First-principles data

crystal  symmetry  case  functional  remark  result
hydrogen  Pa-3  at 2 GPa  r²SCAN+D3(BJ)  doubtful: two programs disagree under rVV10  min. optical phonon freq. at Γ (imag. as negative) 136.6 cm^-1
Li2RhGe2  R-3m  -  r²SCAN  -  nearest-neighbour bond length d(Li–Ge) 2.57 angstrom; minimum Li–Li interatomic distance 2.57 angstrom; nearest-neighbour bond length d(Rh–Ge) 2.57 angstrom
Ru2Ge3  P-4c2  interstitial Br  r²SCAN  may include the filling of a band, with the framework broken  binding energy of an extra bromine atom to the host lattice -5.64 eV
iridium diboride  Pmmn  at 5 GPa  r²SCAN  -  optical reflectance for 589 nm light 54.74 %; refractive index n (λ = 589 nm) 2.433; imaginary refractive index (589 nm) 3.117; refractive index n (λ = 193 nm) 2.260; imaginary refractive index (193 nm) 1.659
Ni4PdPt  F-43m  -  r²SCAN  -  cell volume per atom 12.1 Å3/atom
Li2ZnSi  P63/mmc  -  r²SCAN  -  ρ_el-ph (T = 300 K, lowest-resistivity direction) 14.74 μΩ·cm
Y2Rh3AuGe4  P-4m2  -  r²SCAN  -  average Bader volume per Y atom 15.7 Å^3; average Bader volume per Rh atom 20.3 Å^3; average Bader volume per Au atom 22.0 Å^3; average Bader volume per Ge atom 16.5 Å^3
Tl2AuCl4  P4/mmm  -  HSE06  -  theoretical E_g (direct) 1.79 eV; theoretical E_gap with SO coupling 1.73 eV
AgGa2AsSe2  I-4m2  p-type carriers  r²SCAN + SOC  The undoped crystal's own electrons and holes change the coefficient by 10 μV/K or more up to 10¹⁹ per cm³ at 600 K and up to 10¹⁹ at 900 K, and the second set's often at heavier doping and lower temperature too. Those values, of which some even have their sign reversed, hang on the gap, and on giving electrons and holes the same relaxation time. r2SCAN usually makes a gap too narrow. HSE06 gives these bands a gap of 0.84 eV  max. power factor/τ (Seebeck magnitude ≥ 100 μV/K, T = 300 K) 9.5 ×10¹⁰ W/(m K² s)
rhombohedral BiFeO3  R3c  -  HSE06  -  electron effective mass m* 2.06 mₑ
Ag2FeF6  C2/m  -  r²SCAN+U  has imaginary modes; without LO-TO splitting  maximum zone-center phonon frequency (no LO-TO splitting) 488 cm^-1
alpha-selenium dioxide  -  at 300 K  r²SCAN+rVV10  -  50% thermal conductivity accumulation frequency 54 cm^-1; 90% thermal conductivity accumulation frequency 532 cm^-1
ordered Ga0.8Al0.2Sb  R3m  Sb(Ga), site 3a at 0 0 0  r²SCAN+rVV10 with HSE06 band edges  further charges may be stable  zero-phonon line (ZPL) for electron capture at q = +2 0.74 eV; lattice relaxation energy for electron capture by the +2 charge state 0.10 eV; average phonon energy for electron capture in charge state +2 19 meV; lower bound on the Huang–Rhys factor S for electron capture in charge state +2 5.1; classical barrier for nonradiative electron capture in the +2 charge state 1.09 eV; peak photon energy emitted if electron capture by the +2 charge state is radiative 0.65 eV
SiP2O7  P63/m  neutral O vacancy, site 2c at 1/3 2/3 0.25, O-rich  r²SCAN  -  ΔE_f 4.75 eV
Y3PTe2  C2/m  -  r²SCAN+rVV10  -  DOS at E_F 0.42 per eV per atom
SrPdZnSn2  P4/nmm  -  r²SCAN  -  product of resistivity and electron mean free path along the least favourable axis 29.4 ×10⁻¹⁶ Ω m²